First-principles data

Calculations on defect chalcopyrite cadmium indium selenide with a thermal average over PBEsol's bands (fitted to HSE06's, with spin-orbit coupling) yield a m*_h,cond (HSE06 bands) of 0.773 m_0.